First-principles data

We ran Ziman's formula (on r²SCAN's electron-phonon coupling, with PBEsol's spin-orbit correction) on Ta2N (space group P-31m) and found that its temperature coefficient of the phonon-limited resistivity at room temperature (r2SCAN, with any spin-orbit correction) is 0.371 % per K.